Computed values

MgCd2S2Se [Imm2] by r2SCAN -> cell volume V (Z = 2) 307.1 Å³
CuCo2InO4 [C2/m] by PET-OMat-S (machine-learned potential) -> unit cell volume (16 atoms) 176.3 Å³
HfNb2Ru3 [P4/mmm] by BEEF-vdW -> cell volume (Z = 1) 98.49 Å³, volume per atom 16.42 Å³
Ti4P3 [I-43d] by r2SCAN -> cell volume V (28 atoms) 407.1 Å³
CaAgTe2 [P1] by r2SCAN -> unit cell volume 2370 Å³, number of formula units Z 20
altaite (PbTe) by PW91 -> unit cell volume (Z = 4) 281.8 Å³
Cr9C7N2 [Immm] by r2SCAN -> unit cell volume 319.7 Å³, number of atoms in the cell 36, volume per atom 8.880 Å³
Zr2TiN3 [P-62c] by MS0 -> volume of the unit cell 146.6 Å³, number of formula units Z 2, volume per atom 12.22 Å³
Ca4AuZn [P4/mmm] by r²SCAN+D3(BJ)-ATM -> volume of the conventional unit cell (Z = 1) 175.6 Å³, volume per atom 29.27 Å³
marcasite-type OsAs2 by r2SCAN -> volume of the unit cell (Z = 2) 102.3 Å³
pyrochlore Ho2Mn2O7 by r²SCAN+rVV10 -> cell volume 953.9 Å³, number of atoms in the cell 88, volume per atom 10.84 Å³
CsNa2Sb [R3m] by SevenNet-0 (machine-learned potential) -> cell volume (hexagonal axes, 12 atoms) 522.7 Å³, volume per atom 43.56 Å³
CsBaIrH6 [F-43m] by PBEsol -> unit-cell volume (Z = 4) 565.7 Å³
LiRhO2 [R3m] by PBEsol -> unit-cell volume (hexagonal axes) 117.5 Å³, number of formula units Z 3, volume per atom 9.794 Å³
Rb2CuInCl6 [I4/mmm] by r²SCAN+rVV10 -> cell volume V 1012 Å³, number of atoms in the cell 40, volume per atom 25.30 Å³
NaH3Se2O6 [P21/c] by optB86b-vdW -> volume of the conventional unit cell (24 atoms) 280.3 Å³, volume per atom 11.68 Å³